{"formula": "Sb2TeS5", "sg": "Cmcm", "case": "electrons", "xc": "r2SCAN with spin–orbit coupling", "remark": "The undoped crystal's own electrons and holes change the coefficient by 10 μV/K or more up to 10¹⁸ per cm³ at 600 K and up to 10¹⁹ at 900 K, and the second set's often at heavier doping and lower temperature too. Those values hang on the gap, and on giving electrons and holes the same relaxation time. r2SCAN usually makes a gap too narrow", "Seebeck coefficient at 600 K and a carrier concentration of 1e+18 cm⁻³ [μV K⁻¹]": -328, "Seebeck coefficient at 600 K and a carrier concentration of 1e+19 cm⁻³ [μV K⁻¹]": -334, "Seebeck coefficient at 600 K and a carrier concentration of 1e+20 cm⁻³ [μV K⁻¹]": -161, "Seebeck coefficient at 600 K and a carrier concentration of 1e+21 cm⁻³ [μV K⁻¹]": -11}
{"formula": "MnSe2I12", "sg": "C2/m", "xc": "r2SCAN+U+rVV10", "magnetization M [μB per atom]": 0.3}